Simulation summary

DFT-r2SCAN run on Sc3Se4 (space group Cmmm, orthorhombic) finished: λep = 0.23, proportion of the total e-ph coupling strength λ carried by the three lowest-lying branches = 9 %, SC transition temperature (Tc) = 0.00 K, anisotropic superconducting transition temperature = 0.22 K, renormalized Sommerfeld coefficient γ0(1 + λep) = 5.9 mJ/(K² mol of formula units), sum of the spin-up and spin-down DOS at the Fermi energy = 0.29 per eV per atom
DFT-r2SCAN run on Zn4B2O7 (space group C2, monoclinic) finished: atomic volume = 13.0 Å³/atom
DFT-r2SCAN run on VMnRu2 (space group Fm-3m, cubic) finished: distance between the nearest manganese and ruthenium atoms = 2.59 angstrom, distance between the nearest vanadium and ruthenium atoms = 2.59 angstrom
r2SCAN+rVV10 shifted to the HSE06 gap run on AuRhF6 (space group C2/m, monoclinic) finished: zero-frequency electronic refractive index = 3.78, electronic dielectric constant = 14.3, birefringence in the long-wavelength limit = 3.090, optical birefringence at 589 nm = 1.754, photon energy at which the direct absorption coefficient reaches 1 μm⁻¹ = 0.94 eV, calculated energy difference ΔE (absorption onset minus band gap) = 0.02 eV
DFT-r2SCAN run on Y4Ru3 (space group I-43m, cubic) finished: modulus of elasticity in shear = 41.5 GPa, elastic modulus = 109 GPa, Poisson's ratio ν = 0.32, mass density = 7.18 g/cm^3, K = 99.0 GPa, A^U = 0.61
DFT-r2SCAN run on YNbGe (space group P4/nmm, tetragonal) finished: 4d-projected local density of states at the Fermi level per eV per yttrium atom = 0.36, 4d-projected local density of states at the Fermi level per eV per niobium atom = 0.49, 4s-projected local density of states at the Fermi level per eV per germanium atom = 0.005, 4p-projected local density of states at the Fermi level per eV per germanium atom = 0.073
r2SCAN+U run on Ba2Ce(CO3)3F (space group P2_1/m, monoclinic) finished: specific heat at constant volume at 298 K = 0.436 J/(g K)
r2SCAN+rVV10 with HSE06 band edges run on C12H16CaK2N12O16 (space group C2/m, monoclinic), N on the O site (N_O), 8j site at (0.2, 0.15, 0.68) finished: charge-state transition level (+/0) referenced to the VBM = 1.83 eV, charge-state transition level (+/0) under the CBM = 4.37 eV, charge-state transition level (0/−) referenced to the VBM = 2.30 eV, charge-state transition level (0/−) under the CBM = 3.90 eV
DFT-HSE06 run on Cs2Li2USe4 (space group C2/m, monoclinic) finished: calculated lowest direct bandgap = 2.75 eV
PET-OMat-S (machine-learned potential) run on Ag2SbAlTe4 (space group C2, monoclinic) finished: atomic volume = 34.8 Å³/atom
HSE12 run on Heusler MnRh2Sn finished: calculated band-gap energy = 0.00 eV
r2SCAN with HSE06 band edges run on CaV2O6 (space group C2/m, monoclinic), O vacancy (Vac_O), lattice site 4i, frac. coords [0.09, 0, 0.73] (remark: further charges may be stable) finished: no-phonon line energy for electron trapping by the defect in charge state +2 = 2.26 eV, structural relaxation energy after a defect of charge +2 captures an electron = 1.00 eV, average phonon energy ⟨ħω⟩ for electron trapping at a defect of charge +2 = 50 meV, lower bound to the Huang-Rhys S factor for electron capture at a centre in charge state +2 = 20.0, classical NMP barrier (e⁻ capture, initial charge state +2) = 0.40 eV, Eem (radiative e⁻ capture, initial charge +2) = 1.26 eV
DFT-HSE06 run on K2SrUCl8 (space group P2/m, monoclinic) finished: largest absolute integrated magnetization in any U atomic sphere = 1.85 Bohr magnetons
r2SCAN+rVV10 run on KHgI3 (space group Pna21) finished: distance between the nearest mercury and iodine atoms = 2.73 angstrom, distance between the nearest potassium and iodine atoms = 3.51 angstrom
HSE06 with spin–orbit coupling run on BaMg(SO4)2 (space group R-3, rhombohedral), hole transport (remark: The holes are so heavy that they may hop rather than move in bands, which the calculation assumes) finished: highest power factor normalised by the relaxation time at 300 K = 12 ×10¹⁰ W/(m K² s), highest power factor normalised by the relaxation time at 600 K = 18 ×10¹⁰ W/(m K² s), highest power factor normalised by the relaxation time at 900 K = 18 ×10¹⁰ W/(m K² s)
r2SCAN+rVV10 run on PdSiTe4 (space group C2/m, monoclinic) finished: abs. cross section per particle volume (small sphere in water, 400–700 nm) = 17 μm²/μm³, abs. cross section per particle volume (small sphere in water, 700–1350 nm) = 3.5 μm²/μm³
DFT-r2SCAN run on Ni2PtAl3 (space group P3m1, trigonal), (10-10)-plane biaxial strain: -0.5% finished: atomic volume = 13.3 Å³/atom
r2SCAN+U run on CuFeTeO6 (space group P4_2nm, tetragonal) finished: VB effective density of states at 300 K = 8.8e+19 cm^-3, valence-band separation Ev1 − Ev2 within the VBM spin channel = 0.00 eV, splitting between the highest spin-up and highest spin-down valence states = 0.03 eV
DFT-PBEsol run on Pb5S4Te (space group Immm, orthorhombic) (remark: doubtful: the gap is so narrow that the bands may be inverted) finished: average electron effective mass = 0.14 m0
DFT-r2SCAN run on CaHe2ZrF6 (space group Fm-3m, cubic) finished: lowest ω_opt(Γ) (< 0 if imaginary) = 45.63 cm^-1, ε∞ (isotropic average) = 1.937, orientationally averaged refractive index in the long-wavelength limit = 1.392, Δn (ne − no) = 0.000
DFT-r2SCAN run on BaCaAu6Ga2 (space group P4mm, tetragonal), 1:1 superlattice finished: E_f = -0.58 eV atom⁻¹
a dielectric-dependent hybrid with spin–orbit coupling run on interface of LaScO3 with PbHfO3 on a (001) BiLuO3 substrate finished: valence band offset Ev(LaScO3) − Ev(PbHfO3) = -0.702 eV, calculated band gap of LaScO3 = 5.973 eV, calculated band gap of PbHfO3 = 3.066 eV
r2SCAN with HSE06 band edges run on tetragonal BaTiO3 (space group P4mm), Eu on Ba's site (remark: By its imaginary polar vibration the perfect crystal would distort at 0 K, and these numbers are for the undistorted form) finished: zero-phonon energy for hole capture at a centre of charge 0 = 2.10 eV, relaxation energy for hole capture in charge state 0 = 0.51 eV, emission maximum assuming radiative hole capture by a center of charge 0 = 1.60 eV
DFT-PBEsol run on CrNiSi (space group Pnma, orthorhombic), udud magnetic order finished: calculated band-gap energy = 0.00 eV